In₂ICl (R-3m) was studied in an optimally tuned hybrid (PBE-based), where its tuned percentage of short-range HF exchange equals 35.9 % and its ⟨r²⟩ − ⟨r⟩² of the Wannier function used for tuning equals 2.86 Å².
MgMoO3(SeO3) (P213) was studied in HSE, where its atomic volume equals 15.5 Å3/atom.
Pb₃PO₂F₇ (Amm2) was studied in r²SCAN+rVV10, where its formation energy from the elements equals -2.54 eV per atom.
Pt₃Si (I4/mcm) was studied in r²SCAN, where its crystallographic density Dx equals 17.29 g/cm3, its cohesive energy Ec equals 5.92 eV per atom and its density of states at the Fermi level equals 0.19 per eV per atom. In experiments on Pt3Si (phase not stated), the density is 17.549 g/cm³ (X-ray).
In₂Pt₈P (P4/mmm) was studied in r²SCAN, where its crystallographic density Dx equals 17.28 g/cm3, its energy above the convex hull of competing phases equals 0 meV atom⁻¹, its cohesive energy Ec equals 5.36 eV per atom and its density of states at the Fermi level equals 0.46 per eV per atom.
AlGaInP₃ (P3m1) was studied in GFN1-xTB (tight binding), where its bulk elastic modulus equals 71 GPa.
HfTiNbN3 (I4mm) was studied in r²SCAN, where its atomic volume equals 10.8 Å3/atom.
Ni₂Co₁₅Y₂ (R-3m) was studied in r²SCAN, where its crystallographic density Dx equals 8.19 g/cm3, its energy above the convex hull of competing phases equals 20 meV atom⁻¹, its cohesive energy Ec equals 4.73 eV per atom and its density of states at the Fermi level equals 0.85 per eV per atom.
Within r²SCAN, AlAgSiTe₄ (Pc) is found to have a net magnetic moment μ of 0.00 μB/atom.
Within HSE, AuSrP (Pnma) is found to have a calculated lowest direct bandgap of 0.84 eV.
Sn₆Cu₅Au (P-3m1) was studied in r²SCAN, where its electronic density of states near the Fermi level (within about 0.4 eV) equals 0.307 states/eV per atom.
SnNb₆Sb (Pm-3) was studied in phonons alone in PBEsol, at 300 K, where its electron mean free path at 300 K equals 1.2 nm.
ReWTe₂ (Pm) was studied in r²SCAN+rVV10, where its plasma frequency anisotropy ωp,max/ωp,mid equals 10.0.
Sn₃Rh₃Sc₂ (P6₃/mcm) was studied in GGA-PBE, where its crystallographic density Dx equals 8.04 g/cm3, its energy above the convex hull of competing phases equals 115 meV atom⁻¹, its cohesive energy Ec equals 5.01 eV per atom and its density of states at the Fermi level equals 0.63 per eV per atom.
Within r²SCAN+rVV10, TaK₂Br₆ (I4/mmm) is found to have a net magnetic moment μ of 0.00 μB/atom.
TiInLiS₄ (Imma) was studied in r²SCAN, where its ion-clamped dielectric constant equals 9.02, its frequency of the lowest-lying optic mode at the zone centre equals -108 cm⁻¹ and its max. Gamma-point phonon frequency (incl. LO/TO splitting) equals 410 cm⁻¹.